orthorhombic Ag1 Al3 (Pmmn), (001) slab, film 11.1 angstroms in thickness by DFT-r2SCAN (remark: doubtful) => workfunction 4.09 eV
orthorhombic Ge2 Ir1 Tb1 (Immm), (100) slab, Ge2 Ir1 Tb1-terminated, with Ge2 Ir1 Tb1 beneath by DFT-r2SCAN => workfunction 4.29 eV
S3 Se1 Ti1 W1, sheet by DFT-HSE06 (remark: doubtful) => workfunction 6.11 eV
rhombohedral Cr1 Fe11 Si4 (R-3m), (10-11) slab by DFT-r2SCAN => workfunction 4.21 eV
tetragonal Al2 Cs1 Ga2 Ir4 (P4/nmm), (001) slab by r²SCAN+rVV10 => workfunction 2.00 eV
Pd2CoIn (I4/mmm), (310) surface by DFT-PBEsol => workfunction 4.54 eV
tetragonal Ag9 Sr1 Zn2 (I4<sub>1</sub>/amd), (110) slab by DFT-PBEsol => workfunction 3.84 eV
monoclinic As2 Mn3 (C2/m), (20-1) slab, MnAs-terminated, with As beneath by DFT-r2SCAN => workfunction 4.63 eV
tetragonal Ba1 Tl8 (I4/mmm), (111) slab by r²SCAN+rVV10 => workfunction 3.42 eV
Fe2Al3Si (Fd-3m), (110) surface, ending in half a plane of Fe over 2 Al by DFT-r2SCAN => workfunction 4.36 eV
ZrBe5 (P6/mmm), (0001) surface, ending in 3 Be over ZrBe2 by DFT-r2SCAN => workfunction 4.71 eV
orthorhombic Ge5 N2 Sr6 (Pmmn), (011) slab, Sr-terminated, with Ge beneath by DFT-r2SCAN => workfunction 3.12 eV
tetragonal Ba3 Sn2 (P4<sub>3</sub>2<sub>1</sub>2), (100) slab, film 13.1 angstroms in thickness by DFT (LDA) => workfunction 2.77 eV
monoclinic Ga2 Sr5 (C2/c), (100) slab, film 9.0 angstroms in thickness by BEEF-vdW => workfunction 2.57 eV
tetragonal Cr1 Rh1 Ti2 (P4/mmm), (110) slab, film 8.5 angstroms in thickness by DFT (LDA) (remark: doubtful) => workfunction 4.71 eV
orthorhombic Pd5 Si1 Zn2 (Pbam), (100) slab, film 8.1 angstroms in thickness by r²SCAN+D3(BJ) => workfunction 4.46 eV
tetragonal Au3 Rb1 Sn4 (P4/mmm), (113) slab by DFT-r2SCAN => workfunction 3.52 eV
monoclinic C4 Hf5 N1 (C2/m), (100) slab, film 9.4 angstroms in thickness by BEEF-vdW => workfunction 4.29 eV
hexagonal tantalum arsenide (P6<sub>3</sub>/mmc), (10-10) slab, film 11.6 angstroms in thickness by DFT-HSE06 => workfunction 4.43 eV
tetragonal Sb4 V5 (I4/m), (310) slab, Sb-terminated, with V, Sb and V beneath by DFT-r2SCAN => workfunction 4.56 eV
monoclinic silver(II) oxide (P2/c), (110) slab by DFT-r2SCAN => workfunction 4.87 eV
cubic Co1 U1 (I2<sub>1</sub>3), (100) slab, Co-terminated, with U beneath by DFT-r2SCAN => workfunction 4.14 eV
orthorhombic Ge1 Ni1 Pt5 Si2 (Amm2), (010) slab, film 17.3 angstroms in thickness by HISS (remark: doubtful) => workfunction 5.10 eV
FeCo3 (P4/mmm), (100) surface, ending in FeCo over 2 Co by DFT-r2SCAN => workfunction 4.18 eV
SrNi2As (R-3m), (10-14) surface, no spin by DFT-PBEsol => workfunction 3.38 eV
monoclinic C3 Cr2 Yb2 (C2/m), (100) slab, C-terminated, with Cr beneath by DFT-r2SCAN => workfunction 3.63 eV
trigonal Cu1 Pt2 (P-3m1), (0001) slab by r²SCAN+rVV10 => workfunction 5.73 eV
tetragonal Ge4 Ir1 La2 Rh3 (P-4m2), (101) slab, terminated by 2 Rh, with 2 Ge beneath by DFT-r2SCAN => workfunction 4.87 eV
MoMnAs2 (Pmn21), (001) surface, ending in half a plane of As over As and Mn by DFT-r2SCAN => workfunction 4.79 eV
rhombohedral Al3 Fe1 Lu2 (R-3m), (21-31) slab by DFT-r2SCAN => workfunction 3.57 eV
orthorhombic Ge1 Si1 Zr3 (Cmmm), (120) slab by DFT-r2SCAN => workfunction 3.82 eV
CaP4 (P21/c), (001) surface, ending in half a plane of Ca over P by DFT-r2SCAN => workfunction 3.57 eV